Simulation summary

* Ge3 O8 Sr2 (space group #12): r2SCAN0 static dielectric constant 10.5
* Se1 Sn3 Te2 (space group #155): DFT (PBEsol) formation energy per atom -0.21 eV atom⁻¹